| Compound | Symmetry | Case | Functional | Frequency at 50% cumulative lattice thermal conductivity [cm^-1] | Frequency at 90% cumulative lattice thermal conductivity [cm^-1] |
|---|---|---|---|---|---|
| Ga2Te5 | C2/m | 600 K | r2SCAN+rVV10 | 32 | 85 |
| PtRb2As2 | Cmcm | 300 K | r2SCAN+rVV10 | 22 | 77 |
| NaBa4Sb3O12 | Im-3m | at 300 K | r²SCAN | 56 | 208 |
| La2CoHfO6 | P21/c | at 600 K | r2SCAN+U | 47 | 167 |